First-principles data

DFT (PBEsol) gives orthorhombic PtSi in Pnma, #62 an elastic Debye temperature of 335.8 K.
PBE+D3(BJ)-ATM gives a sheet of In2SeS in P-3m1 (2 layers) a cleavage energy of 0.27 J/m².